Computed values

Q: What does r2SCAN meta-GGA give for AuFe2Pd2 in C2/m, #12?
A: The density of states at the Fermi level is 0.50 per eV per atom.

Q: What does r2SCAN meta-GGA give for AuSc5Zn4 in P4/mmm, #123?
A: The density of states at the Fermi level is 0.71 per eV per atom.

Task: estimate the r2SCAN meta-GGA result for ordered BaAg2Sn1.5Ge0.5 in P-4m2, #115.
Answer: density of states at the Fermi level 0.45 per eV per atom

Task: estimate the r2SCAN meta-GGA result for As3Fe2S in Pm, #6.
Answer: density of states at the Fermi level 0.19 per eV per atom

Task: estimate the r²SCAN+rVV10 result for BiCsPd2 in Pmmn, #59.
Answer: density of states at the Fermi level 0.56 per eV per atom

Task: estimate the r2SCAN meta-GGA result for Y3MnFe8 in R3m.
Answer: density of states at the Fermi level 1.09 per eV per atom

Q: What does r2SCAN meta-GGA give for LaPd3Rh2 in Cmmm, #65?
A: The density of states at the Fermi level is 0.85 per eV per atom.

Task: estimate the r2SCAN meta-GGA result for In8Ir2Sr in Pbam, #55.
Answer: density of states at the Fermi level 0.18 per eV per atom

Q: What does r2SCAN meta-GGA give for AuGa2La in Cmcm, #63?
A: The density of states at the Fermi level is 0.47 per eV per atom.

Q: What does r2SCAN meta-GGA give for Cu2Eu3P4Zn2 in P-3m1, #164?
A: The density of states at the Fermi level is 0.26 per eV per atom.

Task: estimate the r2SCAN meta-GGA result for La2YNi2 in Cmmm.
Answer: density of states at the Fermi level 0.66 per eV per atom

Q: What does r2SCAN meta-GGA give for ordered BaMg0.8Zn0.2 in P4/mmm, #123?
A: The density of states at the Fermi level is 0.76 per eV per atom.

Q: What does r2SCAN meta-GGA give for HfVN in P4/nmm?
A: The density of states at the Fermi level is 0.33 per eV per atom.

Q: What does r2SCAN meta-GGA give for MnNiSe3Tl in P2_1/m, #11?
A: The density of states at the Fermi level is 0.44 per eV per atom.

Q: What does r2SCAN meta-GGA give for YAgZn2 in Cmcm?
A: The density of states at the Fermi level is 0.66 per eV per atom.

Task: estimate the r²SCAN+rVV10 result for CeTe6Y in Amm2, #38.
Answer: density of states at the Fermi level 0.32 per eV per atom